Hf(SeO3)2 (hafnium selenite) (space group P2_1/c, no. 14); r²SCAN; max. phonon frequency 938 1/cm; average phonon frequency 361 1/cm; T_D derived from the average phonon frequency 692 K; widest phononic band gap 170 1/cm; vibrational energy at 0 K 67.1 meV per atom; constant-volume specific heat capacity at 298 K 0.392 J g⁻¹ K⁻¹
AlLiNa2F6 (space group P2_1/c, no. 14); r²SCAN; max. phonon frequency 699 1/cm; highest LO phonon frequency at Γ 699 1/cm; average phonon frequency 305 1/cm; T_D derived from the average phonon frequency 585 K; widest phononic band gap 74 1/cm; vibrational energy at 0 K 56.8 meV per atom